Calculated properties

compound	space group	case	functional	upper cut-off frequency enclosing 50% of the integrated spectral thermal conductivity κ(ω) for 100 nm grains [cm-1]	upper cut-off frequency enclosing 90% of the integrated spectral thermal conductivity κ(ω) for 100 nm grains [cm-1]
defect chalcopyrite HgGa$_{2}$S$_{4}$	-	T = 600 K	r2SCAN meta-GGA	36	117
YBiO$_{4}$	P2$_{1}$/c	T = 600 K	r2SCAN meta-GGA	60	317
ScGaTeO6	P-31c	at 600 K	r2SCAN meta-GGA	94	275
Ca$_{4}$NF$_{5}$	Immm	T = 600 K	r2SCAN meta-GGA	110	319
Nd$_{3}$CuGeS$_{7}$	P6$_{3}$	T = 600 K	r2SCAN meta-GGA	43	95
LiSr$_{3}$Be$_{3}$(BO$_{3}$)$_{3}$F$_{4}$	R3m	T = 600 K	r2SCAN meta-GGA	69	544
YIn$_{3}$S$_{6}$	P2$_{1}$/m	T = 300 K	r2SCAN meta-GGA	47	150
Ca$_{3}$TeO$_{6}$	P2$_{1}$/c	T = 600 K	r2SCAN meta-GGA	73	290
Ca$_{5}$Sn$_{2}$P$_{6}$	Pbam	T = 300 K	r2SCAN meta-GGA	64	159
Ba$_{5}$TeSe$_{4}$	Immm	T = 600 K	r²SCAN+rVV10	53	89
Ba$_{2}$Zn$_{7}$F$_{18}$	P$\bar{1}$	T = 300 K	r2SCAN meta-GGA	49	177
ScPSe$_{2}$S$_{2}$	P$\bar{1}$	T = 600 K	r²SCAN+rVV10	40	116